Simulation summary

formula; symmetry; case; theory; Sommerfeld coefficient [mJ/(mol K²)]
orthorhombic Co₄GeSi₃W₂; Amm2, No. 38; -; PBEsol+DMFT; 20.65
tetragonal AlNb₂Sb₃; P4̄m2, No. 115; -; PBEsol+DMFT; 3.312
Z-phase CrNNb; -; +1.6% biaxial strain in the (100) plane; PBEsol+DMFT; 3.078
VSn2S6; R-3; on the lattice of NbSn2S6; PBEsol+DMFT; 13.536
TiWCr2N2; P4mm; (110) surface, 6.2 Å film; PBEsol+DMFT; 13.146
orthorhombic As₂CrRu; Pmc2₁, No. 26; on the lattice of RuCrP2; PBEsol+DMFT; 8.160
hexagonal CoIn₈ (101̄0); P6̄2m, No. 189; 6.7 Å film; PBEsol+DMFT; 17.919
tetragonal Mn₃PdTi₄; P4/mmm, No. 123; +0.8% uniaxial strain along [110]; PBEsol+DMFT; 28.368
tetragonal Co₃Nb; I4/mmm, No. 139; at 4.5 GPa; PBEsol+DMFT; 25.648
tetragonal Al₃CoCu₈Ti₄; P4/mmm, No. 123; at 8 GPa; PBEsol+DMFT; 56.93
orthorhombic Fe₂NiSn₃; Cmmm, No. 65; -; PBEsol+DMFT; 101.46
trigonal AlMo₂; P3̄m1, No. 164; -; PBEsol+DMFT; 3.906
orthorhombic Pd₂Pt₆Ru; Immm, No. 71; -; PBEsol+DMFT; 55.413
Mg2Zr2PdAuIn2; P-4m2; -; PBEsol+DMFT; 7.792
cubic CuNi₄Ti; F4̄3m, No. 216; at 10 GPa; PBEsol+DMFT; 11.526
tetragonal Fe₄Ga₃Ge; P4/mmm, No. 123; -; PBEsol+DMFT; 46.432